Calculated properties

lithium nickel dioxide (space group C2/m) / r2SCAN meta-GGA (remark: the magnetic order is undecided) / magnetic moment per formula unit 1.0 μB
Li2Cu5Si4O14 (space group P-1) / r2SCAN+U / magnetic moment 0.00 μB per formula unit
Na3V2SbO6 (space group C2/m) / r2SCAN meta-GGA / magnetic moment 0.00 μB per formula unit
copper(II) cyanamide (space group Cmcm) / r2SCAN+rVV10 / net magnetic moment 0.00 μB per formula unit
indium trihydroxide (space group R3c) / r2SCAN meta-GGA / net magnetic moment per formula unit 0.00 μB
PbMg15Se8S8 (space group Fmm2) / r2SCANh / magnetic moment 0.00 μB per formula unit
CoW3P6O24 (space group R3) / r2SCAN+U (remark: the magnetic order is undecided) / net magnetic moment 1.00 μB/formula unit
AuAgLi2O4 (space group P4_2/mnm) / r2SCAN meta-GGA / net magnetic moment per formula unit 0.00 μB
Na3Eu3Sb2Bi (space group P-62m) / revM06 (remark: another spin order may be lower) / magnetic moment per formula unit 21.00 μB
vanadium(IV) telluride (space group P-3m1) / HSE06 hybrid DFT (remark: other calculations of this phase find no net moment) / net moment per formula unit 1.45 μB
NiMg5Nd (space group Cmcm) / r2SCAN meta-GGA (remark: 4f moments left out) / net moment per formula unit 0.00 μB
BeFe4P (space group I422) / r2SCAN meta-GGA / net moment 9.29 μB/formula unit
lutetium oxide bromide (space group Pmmn) / r2SCAN+D4 / net magnetic moment 0.00 μB per formula unit
AsCrF6 (space group R-3) / DFT (PBEsol) (remark: another spin order may be lower) / magnetic moment per formula unit 3.00 μB
thiospinel V2CuS4 / LAK / total spin moment 3.00 μB per formula unit
PtMnGe (space group P6_3/mmc) / DFT (PBE) / total magnetic moment per formula unit 3.59 μB